Within r²SCAN, HfZr2InN (P4/mmm, No. 123) is found to have a mean imaginary dielectric constant ε₂ due to interband transitions at wavelengths of 800 to 2500 nm of 31.
Within r²SCAN, La2Ir3Ge5 (Ibam, No. 72) is found to have a mean imaginary dielectric constant ε₂ due to interband transitions at wavelengths of 800 to 2500 nm of 28.
Ca2CoRh2Ir2B4 (Fmmm, No. 69) was studied in r²SCAN, where its mean imaginary dielectric constant ε₂ due to interband transitions at wavelengths of 800 to 2500 nm equals 21.
Ti2NiGa (P4/mmm, No. 123) was studied in r²SCAN, where its mean imaginary dielectric constant ε₂ due to interband transitions at wavelengths of 800 to 2500 nm equals 33.
Within r²SCAN, Nb3Ru4Al (P4/mmm) is found to have a mean imaginary dielectric constant ε₂ due to interband transitions at wavelengths of 800 to 2500 nm of 38.
VB3 (R-3m, No. 166) was studied in r²SCAN, where its mean imaginary dielectric constant ε₂ due to interband transitions at wavelengths of 800 to 2500 nm equals 45.
Within r²SCAN, La3Ni4Ge4 (Immm, No. 71) is found to have a mean imaginary dielectric constant ε₂ due to interband transitions at wavelengths of 800 to 2500 nm of 30.
Within r²SCAN, Ta2IrPd6 (C2/m, No. 12) is found to have a mean imaginary dielectric constant ε₂ due to interband transitions at wavelengths of 800 to 2500 nm of 46.
Within r²SCAN, GdCu2Ge2 (I4/mmm, No. 139) is found to have a mean imaginary dielectric constant ε₂ due to interband transitions at wavelengths of 800 to 2500 nm of 26.
Pd8As2Te (C2/m, No. 12) was studied in r²SCAN, where its mean imaginary dielectric constant ε₂ due to interband transitions at wavelengths of 800 to 2500 nm equals 43.
MnRhAs (P-62m, No. 189) was studied in r²SCAN, where its mean imaginary dielectric constant ε₂ due to interband transitions at wavelengths of 800 to 2500 nm equals 34.
ZrPt3 (P63/mmc) was studied in r²SCAN, where its mean imaginary dielectric constant ε₂ due to interband transitions at wavelengths of 800 to 2500 nm equals 26.
Ca2Ni2Ge3 (Cmcm, No. 63) was studied in r²SCAN, where its mean imaginary dielectric constant ε₂ due to interband transitions at wavelengths of 800 to 2500 nm equals 25.
Within r²SCAN, Sc6CO2N2 (C2/m, No. 12) is found to have a mean imaginary dielectric constant ε₂ due to interband transitions at wavelengths of 800 to 2500 nm of 11.
Within r²SCAN, TiRh5As (P4/mmm, No. 123) is found to have a mean imaginary dielectric constant ε₂ due to interband transitions at wavelengths of 800 to 2500 nm of 39.
Within r²SCAN, W2GaSi3 (P4mm, No. 99) is found to have a mean imaginary dielectric constant ε₂ due to interband transitions at wavelengths of 800 to 2500 nm of 13.
Mg3Ga5 (Cmcm, No. 63) was studied in r²SCAN, where its mean imaginary dielectric constant ε₂ due to interband transitions at wavelengths of 800 to 2500 nm equals 36.
TaNbB (Cmcm, No. 63) was studied in r²SCAN, where its mean imaginary dielectric constant ε₂ due to interband transitions at wavelengths of 800 to 2500 nm equals 20.
FePS (Pmn2_1, No. 31) was studied in r²SCAN, where its mean imaginary dielectric constant ε₂ due to interband transitions at wavelengths of 800 to 2500 nm equals 11.
Within r²SCAN, Ca7Mg (Fm-3m, No. 225) is found to have a mean imaginary dielectric constant ε₂ due to interband transitions at wavelengths of 800 to 2500 nm of 18.
Within r²SCAN, NbMoGaC (P-3m1, No. 164) is found to have a mean imaginary dielectric constant ε₂ due to interband transitions at wavelengths of 800 to 2500 nm of 30.
Sc6SbP2Se3 (C2/m, No. 12) was studied in r²SCAN, where its mean imaginary dielectric constant ε₂ due to interband transitions at wavelengths of 800 to 2500 nm equals 16.
Cu2SnTe4 (I-42m, No. 121) was studied in r2SCAN+rVV10, where its mean imaginary dielectric constant ε₂ due to interband transitions at wavelengths of 800 to 2500 nm equals 17.